When La$_{8}$PtIn$_{2}$ [C2/m] is calculated with DFT (r2SCAN), the energy above hull (E$_{hull}$) is 34 meV atom⁻¹, the cohesive energy E$_{c}$ is 4.32 eV atom⁻¹, the Fermi-level density of states is 0.87 per eV per atom, the bare electronic specific heat coefficient γ is 22.5 mJ/(mol K²), the ρ$_{calc}$ is 7.24 g/cm³ and the formation energy with SOC is -0.501 eV atom⁻¹.

We ran DFT (r2SCAN) on Ba$_{2}$Mg$_{3}$Ag [R$\bar{3}$m] and found that its energy above hull (E$_{hull}$) is 64 meV atom⁻¹, its cohesive energy E$_{c}$ is 2.10 eV atom⁻¹, its Fermi-level density of states is 0.93 per eV per atom, its bare electronic specific heat coefficient γ is 13.14 mJ/(mol K²) and its ρ$_{calc}$ is 3.97 g/cm³.

We ran DFT (r2SCAN) on shandite-type Ni$_{3}$In$_{2}$Se$_{2}$ and found that its energy above hull (E$_{hull}$) is 27 meV atom⁻¹, its cohesive energy E$_{c}$ is 3.76 eV atom⁻¹, its Fermi-level density of states is 0.53 per eV per atom, its bare electronic specific heat coefficient γ is 8.75 mJ/(mol K²) and its ρ$_{calc}$ is 7.80 g/cm³.

We ran DFT (r2SCAN) on Nb2Ni3Si [R-3m] and found that its energy above hull (E$_{hull}$) is 4 meV atom⁻¹, its cohesive energy E$_{c}$ is 5.76 eV atom⁻¹, its Fermi-level density of states is 0.54 per eV per atom, its bare electronic specific heat coefficient γ is 7.62 mJ/(mol K²) and its ρ$_{calc}$ is 8.36 g/cm³.

We ran DFT (r2SCAN) on RhCuIn2 [P4/mmm] and found that its energy above hull (E$_{hull}$) is 110 meV atom⁻¹, its cohesive energy E$_{c}$ is 3.75 eV atom⁻¹, its Fermi-level density of states is 0.36 per eV per atom, its bare electronic specific heat coefficient γ is 3.36 mJ/(mol K²) and its ρ$_{calc}$ is 9.97 g/cm³.

When Sc2WB6 [P6/mmm] is calculated with DFT (r2SCAN), the energy above hull (E$_{hull}$) is 39 meV atom⁻¹, the cohesive energy E$_{c}$ is 6.72 eV atom⁻¹, the Fermi-level density of states is 0.11 per eV per atom, the bare electronic specific heat coefficient γ is 2.25 mJ/(mol K²), the ρ$_{calc}$ is 6.73 g/cm³ and the formation energy with SOC is -0.806 eV atom⁻¹.

When η-W$_{6}$Fe$_{6}$C is calculated with DFT (r2SCAN), the energy above hull (E$_{hull}$) is 76 meV atom⁻¹, the cohesive energy E$_{c}$ is 6.37 eV atom⁻¹, the Fermi-level density of states is 0.59 per eV per atom, the bare electronic specific heat coefficient γ is 18.1 mJ/(mol K²), the ρ$_{calc}$ is 14.4 g/cm³ and the formation energy with SOC is 0.056 eV atom⁻¹.

We ran DFT (r2SCAN) on TiV$_{2}$Ru [Immm] and found that its energy above hull (E$_{hull}$) is 17 meV atom⁻¹, its cohesive energy E$_{c}$ is 5.48 eV atom⁻¹, its Fermi-level density of states is 0.56 per eV per atom, its bare electronic specific heat coefficient γ is 5.24 mJ/(mol K²) and its ρ$_{calc}$ is 7.49 g/cm³.

When Ag$_{2}$SbTeS$_{4}$ [C2/c] is calculated with DFT (r2SCAN), the energy above hull (E$_{hull}$) is 116 meV atom⁻¹, the cohesive energy E$_{c}$ is 2.85 eV atom⁻¹, the Fermi-level density of states is 0.37 per eV per atom, the bare electronic specific heat coefficient γ is 7.04 mJ/(mol K²), the ρ$_{calc}$ is 5.65 g/cm³ and the formation energy with SOC is -0.044 eV atom⁻¹.

We ran DFT (r2SCAN) on Y$_{6}$HfS$_{8}$ [Fm$\bar{3}$m] and found that its energy above hull (E$_{hull}$) is 50 meV atom⁻¹, its cohesive energy E$_{c}$ is 5.86 eV atom⁻¹, its Fermi-level density of states is 0.43 per eV per atom, its bare electronic specific heat coefficient γ is 15.2 mJ/(mol K²), its ρ$_{calc}$ is 4.90 g/cm³ and its formation energy with SOC is -2.216 eV atom⁻¹.

When Ba$_{5}$PBr$_{5}$ [C2/m] is calculated with r2SCAN+rVV10, the energy above hull (E$_{hull}$) is 56 meV atom⁻¹, the cohesive energy E$_{c}$ is 4.03 eV atom⁻¹, the Fermi-level density of states is 0.41 per eV per atom, the bare electronic specific heat coefficient γ is 10.8 mJ/(mol K²) and the ρ$_{calc}$ is 4.46 g/cm³.

When L12 TiRh$_{3}$ is calculated with DFT (r2SCAN), the energy above hull (E$_{hull}$) is 0.0 meV atom⁻¹, the cohesive energy E$_{c}$ is 5.92 eV atom⁻¹, the Fermi-level density of states is 0.83 per eV per atom, the bare electronic specific heat coefficient γ is 7.76 mJ/(mol K²) and the ρ$_{calc}$ is 10.62 g/cm³. Experimentally, it has a Sommerfeld coefficient of 11.4 mJ/(mol K²) (low-temperature specific heat) and a density of 10.51 g/cm³.